Calculated properties

Crystal & Space group & System & Theory & Remark & Result \\
\hline
ZrNiSb & Pnma & - & r²SCAN & - & second-order elastic constant C$_{11}$ 212 GPa; second-order elastic constant C$_{12}$ 109 GPa; second-order elastic constant C$_{13}$ 90.7 GPa; second-order elastic constant C$_{22}$ 211 GPa; second-order elastic constant C$_{23}$ 136 GPa; second-order elastic constant C$_{33}$ 214 GPa \\
ordered Ba$_{0.25}$Sr$_{0.75}$AgBi & P2/m & (112)-oriented surface & r2SCAN+rVV10 & - & surface energy γ 0.74 J/m² \\
CoRhPd4 & C2/m & - & r²SCAN & - & cobalt 3d density of states at the Fermi energy per eV per cobalt atom 0.88; rhodium 4d density of states at the Fermi energy per eV per rhodium atom 1.22; palladium 4d density of states at the Fermi energy per eV per palladium atom 0.66 \\
Sb2O2(SO4) & P21212 & - & r2SCAN+rVV10 & - & average electron effective mass 1.10 m₀ \\
ordered In$_{0.2}$Al$_{0.8}$Sb & Imm2 & (010)-oriented surface, outermost layer AlSb, subsurface AlSb and InSb, from the bulk band edges & HSE & - & E$_{vac}$ − E$_{CBM}$ 3.45 eV \\
Hf$_3$Fe$_2$Au & P4/mmm & - & r²SCAN & - & Fe-site V$_{zz}$ 1.28 ×10²¹ V/m²; quadrupole asymmetry parameter for iron 0.00 \\
RaCd2P2 & P-3m1 & - & HSE & - & calculated E$_g$ 1.24 eV \\
ordered Sc$_{0.5}$Al$_{0.5}$N & Pmmn & under uniaxial strain of +3% in the [100] direction, other dimensions fixed & HSE & - & calculated minimum direct energy gap 2.091 eV \\
a-Nb$_{15.4}$Zr$_{15.4}$O$_{69.2}$ & - & - & r2SCAN+rVV10 & a learned potential made the glass & specific mass 4.97 g/cm3 \\
BiNi$_2$InO$_6$ & R3 & - & r2SCAN+U & - & In quadrupolar coupling magnitude 125 MHz; max. NQR freq. (In) 20.8 MHz \\
Rb$_2$PbO$_3$ & Cmc2$_1$ & electrons in the conduction band & HSE06 + spin-orbit coupling & - & thermoelectric power at 300 K and a carrier density of 1e+18 cm⁻³ -399 μV K⁻¹; thermoelectric power at 300 K and a carrier density of 1e+19 cm⁻³ -209 μV K⁻¹; thermoelectric power at 300 K and a carrier density of 1e+20 cm⁻³ -68 μV K⁻¹ \\
Rb2HgGeO4 & I-4 & - & r2SCAN shifted to the HSE06 gap & - & ordinary-ray index of refraction at a wavelength of 589 nm 1.93; refractive index for 589 nm light polarised parallel to the c-axis 1.86 \\
BaIn2O4 & P21/c & - & r²SCAN & - & frequency ω of the strongest infrared-active mode 296 cm^-1; intensity of the strongest IR band 676 km/mol; combined IR intensity of all vibrational modes 4816 km/mol; maximum polar-mode LO frequency ω$_{LO}$ 714 cm^-1 \\
ZrNi$_2$Pt & Cmcm & - & r²SCAN & - & resistivity × MFP, worst axis 60.2 ×10⁻¹⁶ Ω m² \\
LaMg$_9$Ag$_3$ & C2/m & - & r²SCAN & - & mean atoms-in-molecules (AIM) basin volume for La 28.8 Å³; mean atoms-in-molecules (AIM) basin volume for Mg 12.3 Å³; mean atoms-in-molecules (AIM) basin volume for Ag 47.2 Å³ \\
CaMg$_2$As$_2$(0001) covered by CuMnAs(100) & - & - & r2SCAN+rVV10 & - & shortest nearest-neighbour distance across the interface 2.52 Å; interface dipole potential 1.29 eV \\